Calculated properties

compound & symmetry & functional & absorption of a small sphere in water (400 to 700 nm) [μm²/μm³] & absorption of a small sphere in water (700 to 1350 nm) [μm²/μm³] \\
\hline
Sc$_2$MgPd & P4/mmm & r²SCAN & 25 & 7.0 \\
FeRuAl$_2$ & P4/mmm & r²SCAN & 20 & 4.8 \\
MgCuIn$_2$ & P4mm & r²SCAN & 6.1 & 1.3 \\
NaCu$_4$Sb$_2$ & R$\bar{3}$m & r²SCAN & 15 & 8.3 \\
BaMgPdGa2 & Imm2 & r²SCAN & 21 & 5.0 \\
SrCa$_8$Rh$_2$ & C2/m & r²SCAN & 45 & 8.0 \\
YAlGe$_2$ & I4/mmm & r²SCAN & 9.4 & 5.4 \\
Hf$_2$AlSi & P2$_1$/m & r²SCAN & 13 & 5.9 \\
MoNiPt$_2$ & Pmmn & r²SCAN & 7.1 & 2.6 \\
YRuPd$_2$Ga$_4$ & R$\bar{3}$m & r²SCAN & 16 & 5.9 \\
SrAg$_2$Ga$_2$ & I4/mmm & r²SCAN & 22 & 5.1 \\
Ru5Ga4Ge & P4/mmm & r²SCAN & 17 & 10 \\
ZrPd$_6$Zn & P4/mmm & r²SCAN & 9.3 & 4.8 \\
CaLa$_2$Pd$_4$Al$_3$ & P$\bar{4}$m2 & r²SCAN & 28 & 6.0 \\
Ba2PdGa5 & Cmcm & r²SCAN & 15 & 5.2 \\
Ca4Rh9Ga5 & R-3m & r²SCAN & 22 & 4.5 \\